{"formula": "amorphous indium zinc silicon oxide (Zn/(In+Zn+Si) = 0.4, Si/(In+Zn+Si) = 0.12)", "xc": "r²SCAN with HSE06's shift", "remark": "a learned potential made the glass", "refractive index at 633 nm": 2.013}
{"formula": "amorphous zinc aluminum tin oxide (Al/(Zn+Al+Sn) = 0.33, Sn/(Zn+Al+Sn) = 0.24)", "xc": "r²SCAN with HSE06's shift", "remark": "a learned potential made the glass", "refractive index at 633 nm": 1.900}
{"formula": "amorphous gallium zinc tin indium oxide (Zn/(Ga+Zn+Sn+In) = 0.27, Sn/(Ga+Zn+Sn+In) = 0.16, In/(Ga+Zn+Sn+In) = 0.05)", "xc": "r²SCAN with HSE06's shift", "remark": "a learned potential made the glass", "refractive index at 633 nm": 1.972}
{"formula": "amorphous B0.619N0.381:H (37 at.% H, ρ = 2.572 g/cm³)", "xc": "r²SCAN with HSE06's shift", "remark": "a learned potential made the glass; this method failed a lab check: refractive index", "refractive index at 633 nm": 2.584}
{"formula": "amorphous Si0.589C0.333N0.078:H (10 at.% H, ρ = 2.502 g/cm³)", "xc": "r²SCAN with HSE06's shift", "remark": "a learned potential made the glass; this method failed a lab check: refractive index", "refractive index at 633 nm": 3.023}